## tetragonal Y2Pt4CuAl3 in #115
DFT-r2SCAN results
imaginary part of the interband dielectric function at 3 eV: 8.9
imaginary part of the interband dielectric function at 5 eV: 6.8